Calculated properties

Q: What does r2SCAN meta-GGA give for Ca8NiAu2 (C2/m, No. 12)?
A: The colour CIELAB (L*) is 86, the colour CIELAB (a*) is 0.00, the colour CIELAB (b*) is 4 and the colour CIELAB (C*) is 4.

Task: estimate the r2SCAN meta-GGA result for La8Ir3PdAu4 (R-3m, No. 166).
Answer: colour CIELAB (L*) 77, colour CIELAB (a*) 15, colour CIELAB (b*) 19 and colour CIELAB (C*) 24

Q: What does r2SCAN meta-GGA give for Ca3Hf2TaN6 (C2/m)?
A: The colour CIELAB (L*) is 50, the colour CIELAB (a*) is -3, the colour CIELAB (b*) is -15 and the colour CIELAB (C*) is 15.

Task: estimate the r2SCAN meta-GGA result for Co7Ir (Fm-3m).
Answer: colour CIELAB (L*) 84 and colour CIELAB (a*) -2

Q: What does r2SCAN meta-GGA give for B19 AuCd (Pmma)?
A: The colour CIELAB (L*) is 92, the colour CIELAB (a*) is -2, the colour CIELAB (b*) is -1 and the colour CIELAB (C*) is 2.

Q: What does r2SCAN meta-GGA give for LaSc2Au3 (P4/mmm, No. 123)?
A: The colour CIELAB (L*) is 76, the colour CIELAB (a*) is -7, the colour CIELAB (b*) is 10 and the colour CIELAB (C*) is 12.

Q: What does r2SCAN+rVV10 give for La3PI3 (I4132, No. 214)?
A: The colour CIELAB (L*) is 44, the colour CIELAB (a*) is 3, the colour CIELAB (b*) is -7 and the colour CIELAB (C*) is 7.

Q: What does r2SCAN+rVV10 give for PdPtBi6 (R-3)?
A: The colour CIELAB (L*) is 88, the colour CIELAB (a*) is 1, the colour CIELAB (b*) is 3 and the colour CIELAB (C*) is 3.

Q: What does r2SCAN meta-GGA give for VCrMn (P4mm, No. 99)?
A: The colour CIELAB (L*) is 76, the colour CIELAB (a*) is 2, the colour CIELAB (b*) is 1 and the colour CIELAB (C*) is 2.

Task: estimate the r2SCAN meta-GGA result for Sc4Si2N (I4/mmm).
Answer: colour CIELAB (L*) 74, colour CIELAB (a*) 0.00, colour CIELAB (b*) 8 and colour CIELAB (C*) 8

Q: What does r2SCAN meta-GGA give for Ti2Ir2Cu2GaAl (P-4m2, No. 115)?
A: The colour CIELAB (L*) is 76, the colour CIELAB (a*) is 0.00, the colour CIELAB (b*) is 8 and the colour CIELAB (C*) is 8.

Task: estimate the r2SCAN meta-GGA result for Zr2NbGa (P4/mmm, No. 123).
Answer: colour CIELAB (L*) 77, colour CIELAB (a*) 3, colour CIELAB (b*) -3 and colour CIELAB (C*) 5

Q: What does r2SCAN meta-GGA give for Hf3Pd2Zn (P4mm, No. 99)?
A: The colour CIELAB (L*) is 76, the colour CIELAB (a*) is 2, the colour CIELAB (b*) is 1 and the colour CIELAB (C*) is 2.

Q: What does r2SCAN meta-GGA give for Ti3RhAl2N (Fd-3m, No. 227)?
A: The colour CIELAB (L*) is 75, the colour CIELAB (a*) is 4, the colour CIELAB (b*) is 4 and the colour CIELAB (C*) is 5.

Q: What does r2SCAN meta-GGA give for Zr6Ni20P13 (P-6, No. 174)?
A: The colour CIELAB (L*) is 74, the colour CIELAB (a*) is 3, the colour CIELAB (b*) is 3 and the colour CIELAB (C*) is 4.

Task: estimate the r2SCAN meta-GGA result for Ni12Ge3Sb (P4/mmm, No. 123).
Answer: colour CIELAB (L*) 85, colour CIELAB (a*) 0.00, colour CIELAB (b*) 9 and colour CIELAB (C*) 9